Formula, Space group, System, Functional, Remark, Result
Au1 Cs1 Rb1 Sb1, P21/m, -, r2SCAN+rVV10, without LO-TO splitting, highest phonon wavenumber at q = 0 (without LO–TO splitting) 179 cm-1
Ag2 Ca2 O5 Si1, P-1, -, r²SCAN, -, formation energy per atom -2.34 eV atom⁻¹
Bi3 O6 Sc1, R-3, -, r²SCAN, -, mass density 7.95 g/cm³; ΔE vs. competing phases 59 meV per atom; cohesive energy 4.66 eV atom⁻¹
Cd1 Mg4 S5, I-4m2, "F dopant on a S site (F_S), 4f site at (0, 0.5, 0.05), at the chemical potential limit giving the lowest defect formation energy", r2SCAN with HSE06 band edges, -, energy of formation for net charge +1 with the electron chemical potential at the VBM -0.76 eV; energy of formation for net charge 0 with the electron chemical potential at the VBM 1.97 eV; energy of formation for net charge -1 with the electron chemical potential at the VBM 4.31 eV